Li$_{2}$Ni$_{2}$PtO$_{6}$ (#12) by HSE06 hybrid DFT => largest sphere-integrated Ni moment magnitude 0.91 μ_B, largest sphere-integrated O moment magnitude 0.10 μ_B
Fr$_{3}$Cu$_{2}$Cl$_{6}$ (#139) by HSE06 hybrid DFT => largest sphere-integrated Cu moment magnitude 0.33 μ_B
Ni3Fe(PO4)4 (Pm) by HSE06 hybrid DFT => largest sphere-integrated Fe moment magnitude 4.01 μ_B, largest sphere-integrated Ni moment magnitude 1.14 μ_B, largest sphere-integrated O moment magnitude 0.11 μ_B
ScTiV2O6 (R3) by HSE06 hybrid DFT => largest sphere-integrated V moment magnitude 2.03 μ_B
BaMo(AsO$_{4}$)$_{2}$ (#147) by HSE06 hybrid DFT => largest sphere-integrated Mo moment magnitude 1.13 μ_B
Nd$_{6}$TcO$_{12}$ (#148) by HSE06 hybrid DFT (remark: 4f moments left out) => largest sphere-integrated Tc moment magnitude 0.58 μ_B
PbCr$_{3}$(BO$_{3}$)$_{4}$ (#155) by HSE06 hybrid DFT => largest sphere-integrated Cr moment magnitude 2.40 μ_B, largest sphere-integrated Pb moment magnitude 0.16 μ_B
MgFeCrO$_{4}$ (#74) by HSE06 hybrid DFT => largest sphere-integrated Fe moment magnitude 4.05 μ_B, largest sphere-integrated Cr moment magnitude 2.48 μ_B, largest sphere-integrated O moment magnitude 0.20 μ_B
NaVO(AsO$_{4}$) (#14) by HSE06 hybrid DFT => largest sphere-integrated V moment magnitude 0.73 μ_B
PtF5 (C2/c) by HSE06 hybrid DFT => largest sphere-integrated Pt moment magnitude 0.39 μ_B, largest sphere-integrated F moment magnitude 0.12 μ_B
RbAg5Cl8 (P-1) by HSE06 hybrid DFT => largest sphere-integrated Ag moment magnitude 0.28 μ_B, largest sphere-integrated Cl moment magnitude 0.12 μ_B
Mn2ZrTaO8 (Cmmm) by HSE06 hybrid DFT => largest sphere-integrated Mn moment magnitude 3.09 μ_B
LiTi$_{3}$Se$_{6}$ (#164) by HSE06 hybrid DFT => largest sphere-integrated Ti moment magnitude 0.43 μ_B
Cs4Na3CeF12 (Im-3m, #229) by HSE06 hybrid DFT => largest sphere-integrated F moment magnitude 0.17 μ_B
C12H12CuN4O4 (C2/c) by HSE06 hybrid DFT => largest sphere-integrated Cu moment magnitude 0.74 μ_B
SnVBr$_{4}$ (#10) by HSE06 hybrid DFT => largest sphere-integrated V moment magnitude 2.62 μ_B
Sr$_{2}$DyMoO$_{6}$ (#14) by HSE06 hybrid DFT (remark: 4f moments left out) => largest sphere-integrated Mo moment magnitude 0.52 μ_B
FeNbO$_{3}$F (#11) by HSE06 hybrid DFT => largest sphere-integrated Fe moment magnitude 3.37 μ_B
Sr3CaCuCo3O12 (Pm, #6) by HSE06 hybrid DFT => largest sphere-integrated Co moment magnitude 2.57 μ_B, largest sphere-integrated Cu moment magnitude 0.57 μ_B, largest sphere-integrated O moment magnitude 0.17 μ_B
SnVF$_{4}$ (#65) by HSE06 hybrid DFT => largest sphere-integrated V moment magnitude 2.27 μ_B
Li4CoRuO6 (C2) by HSE06 hybrid DFT => largest sphere-integrated Ru moment magnitude 1.66 μ_B, largest sphere-integrated O moment magnitude 0.12 μ_B
Cs$_{2}$CdF$_{5}$ (#123) by HSE06 hybrid DFT => largest sphere-integrated Cd moment magnitude 0.23 μ_B, largest sphere-integrated F moment magnitude 0.20 μ_B
Li$_{3}$Cr$_{3}$GeO$_{8}$ (#166) by HSE06 hybrid DFT => largest sphere-integrated Cr moment magnitude 2.46 μ_B
Ra$_{2}$FeThO$_{6}$ (#225) by HSE06 hybrid DFT => largest sphere-integrated Fe moment magnitude 3.75 μ_B